Hf3SnC (hafnium tin carbide) in Pm-3m, no. 221 was studied in optB88-vdW, where its cell volume V (Z = 1) equals 92.15 Å³ and its volume per atom equals 18.43 Å³.
CrW2CN2 in I4/mmm was studied in DFT-HSE06, where its cell volume V (Z = 2) equals 115.0 Å³.
Within GFN1-xTB (tight binding), GaB5N4P2 in P3m1, no. 156 is found to have a cell volume V (Z = 1) of 129.2 Å³ and a volume per atom of 10.77 Å³.
FeIr3 in P63/mmc was studied in DFT-r2SCAN, where its cell volume V equals 110.1 Å³ and its number of atoms in the cell equals 8.